DFT results

DFT-r2SCAN run on Mg₃SiO in Pm-3m, #221 finished: cell volume V (Z = 1) = 72.74 Å³, volume per atom = 14.55 Å³
DFT-PBEsol run on Fe₃Pt₄Si in I4/mmm, #139 finished: cell volume V = 215.3 Å³, number of formula units Z = 2, volume per atom = 13.46 Å³
DFT-r2SCAN run on KTcO(PO₄) in Cm, #8 finished: cell volume V (Z = 4) = 480.3 Å³, volume per atom = 15.01 Å³
r²SCAN+U run on KV₄(P₄O₁₃)(PO₄)(P₂O₇) in P-1, #2 finished: cell volume V = 884.9 Å³, number of formula units Z = 2